At the GGA-PBEsol level, BiSeO [I4/mmm] shows a lowest Γ-point phonon frequency excluding acoustic modes (imaginary reported as negative) of 53.10 cm⁻¹, a mean linear expansion coefficient α at 300 K of 13.46 ppm/°C, a linear thermal expansion coefficient perpendicular to the c axis at 300 K of 15.05 ppm/°C, an α_c at 300 K of 10.27 ppm/°C, a Grüneisen constant γ at 300 K of 1.647 and a constant-pressure heat capacity at 300 K of 70.08 J/(mol K).
According to r2SCAN+rVV10, Zr6RuCl15 [Im-3m] has an energy above the ground-state hull of 0.0 meV per atom, a cohesion energy of 4.83 eV per atom, a density of states at the Fermi level of 0.41 per eV per atom, a Sommerfeld parameter γ from the bare DOS at E_F of 21.1 mJ/(mol K²) and a ρ_calc of 3.61 g/cm^3.
At the r2SCAN+U level, Mg2FeIrO6 [R3] shows a S_vib(50 K) of 6 J/(mol K), a S_vib(100 K) of 29 J/(mol K), a S_vib(200 K) of 98 J/(mol K), a S_vib(298 K) of 165 J/(mol K), a S_vib(600 K) of 314 J/(mol K) and a S_vib(1000 K) of 435 J/(mol K).
According to PBEsol+DMFT, titanium ditelluride (TiTe2) [P63/mmc] has a γ of 3.969 mJ/(mol K²).